Computed values

compound & space group & theory & result \\
\hline
Pd5Ge & C2/m & DFT-r2SCAN & avg. Bader vol. (Pd) 15.5 Å^3; avg. Bader vol. (Ge) 12.3 Å^3 \\
CaPtCuGe2 & I-4m2 & DFT-r2SCAN & avg. Bader vol. (Ca) 13.7 Å^3; avg. Bader vol. (Pt) 23.7 Å^3; avg. Bader vol. (Cu) 14.7 Å^3; avg. Bader vol. (Ge) 19.3 Å^3 \\
Sc6Fe2Ir & Immm & DFT-r2SCAN & avg. Bader vol. (Sc) 14.2 Å^3; avg. Bader vol. (Fe) 25.3 Å^3; avg. Bader vol. (Ir) 38.2 Å^3 \\
Rh2TaSi & Cmcm & DFT-r2SCAN & avg. Bader vol. (Rh) 16.8 Å^3; avg. Bader vol. (Ta) 13.5 Å^3; avg. Bader vol. (Si) 10.5 Å^3 \\
GdCdTiSbO7 & Imma & DFT-r2SCAN & avg. Bader vol. (Gd) 14.4 Å^3; avg. Bader vol. (Cd) 14.4 Å^3; avg. Bader vol. (Ti) 6.8 Å^3; avg. Bader vol. (Sb) 8.8 Å^3; avg. Bader vol. (O) 12.9 Å^3 \\
ZnGa4Al & C2/c & DFT-r2SCAN & avg. Bader vol. (Zn) 16.7 Å^3; avg. Bader vol. (Ga) 18.8 Å^3; avg. Bader vol. (Al) 13.1 Å^3 \\
MnGa3 & Pnma & DFT-r2SCAN & avg. Bader vol. (Mn) 13.1 Å^3; avg. Bader vol. (Ga) 16.8 Å^3 \\
ordered Na2AuAs0.5P0.5 & Amm2 & DFT-r2SCAN & avg. Bader vol. (Na) 10.1 Å^3; avg. Bader vol. (Au) 31.1 Å^3; avg. Bader vol. (As) 37.7 Å^3; avg. Bader vol. (P) 34.9 Å^3 \\
Y4W2Ge3C3 & C2/c & DFT-r2SCAN & avg. Bader vol. (Y) 14.6 Å^3; avg. Bader vol. (W) 15.9 Å^3; avg. Bader vol. (Ge) 24.1 Å^3; avg. Bader vol. (C) 14.2 Å^3 \\
NiIr5 & Cm & DFT-r2SCAN & avg. Bader vol. (Ni) 9.8 Å^3; avg. Bader vol. (Ir) 14.6 Å^3 \\
Ca2Fe3Sb(PO4)6 & R3 & r2SCAN+U & avg. Bader vol. (Ca) 13.3 Å^3; avg. Bader vol. (Fe) 7.4 Å^3; avg. Bader vol. (Sb) 8.7 Å^3; avg. Bader vol. (P) 2.8 Å^3; avg. Bader vol. (O) 16.0 Å^3 \\
Ti8RhPd3 & P4/mmm & DFT-r2SCAN & avg. Bader vol. (Rh) 21.4 Å^3; avg. Bader vol. (Pd) 21.4 Å^3 \\
Y5GeS4 & I4/m & DFT-r2SCAN & avg. Bader vol. (Y) 15.5 Å^3; avg. Bader vol. (Ge) 32.6 Å^3; avg. Bader vol. (S) 27.7 Å^3 \\
LaPSe4 & P21/m & r2SCAN+rVV10 & avg. Bader vol. (La) 22.1 Å^3; avg. Bader vol. (P) 14.6 Å^3; avg. Bader vol. (Se) 33.7 Å^3 \\
Ca3MgAg3 & C2/m & DFT-r2SCAN & avg. Bader vol. (Ca) 16.7 Å^3; avg. Bader vol. (Mg) 11.0 Å^3; avg. Bader vol. (Ag) 41.2 Å^3 \\
Y6NiRu5 & Immm & DFT-r2SCAN & avg. Bader vol. (Y) 14.5 Å^3; avg. Bader vol. (Ni) 21.1 Å^3; avg. Bader vol. (Ru) 25.1 Å^3 \\
Mn3Pd12Al & P4/mmm & DFT-r2SCAN & avg. Bader vol. (Mn) 10.8 Å^3; avg. Bader vol. (Pd) 16.4 Å^3; avg. Bader vol. (Al) 7.1 Å^3 \\
Nb4Rh5Bi5 & I-4 & DFT-r2SCAN & avg. Bader vol. (Nb) 16.0 Å^3; avg. Bader vol. (Rh) 21.4 Å^3; avg. Bader vol. (Bi) 27.0 Å^3 \\
CaPt6B3 & Cm & DFT-r2SCAN & avg. Bader vol. (Ca) 11.2 Å^3; avg. Bader vol. (Pt) 18.6 Å^3; avg. Bader vol. (B) 6.5 Å^3 \\
Hf8C5 & R-3m & DFT-r2SCAN & avg. Bader vol. (Hf) 15.8 Å^3; avg. Bader vol. (C) 14.3 Å^3 \\
RbZnSnCl5 & C2/c & r2SCAN+rVV10 & avg. Bader vol. (Rb) 29.0 Å^3; avg. Bader vol. (Zn) 12.7 Å^3; avg. Bader vol. (Sn) 22.6 Å^3; avg. Bader vol. (Cl) 34.8 Å^3 \\
Hf2NiP & P2_1/m & DFT-r2SCAN & avg. Bader vol. (Hf) 14.2 Å^3; avg. Bader vol. (Ni) 16.8 Å^3; avg. Bader vol. (P) 19.2 Å^3 \\
CrSbSe3 & P21/m & r2SCAN+rVV10 & avg. Bader vol. (Cr) 11.3 Å^3; avg. Bader vol. (Sb) 22.0 Å^3; avg. Bader vol. (Se) 29.3 Å^3 \\
Ba2RhZn2 & C2/m & DFT-r2SCAN & avg. Bader vol. (Ba) 30.8 Å^3; avg. Bader vol. (Rh) 29.9 Å^3; avg. Bader vol. (Zn) 28.3 Å^3 \\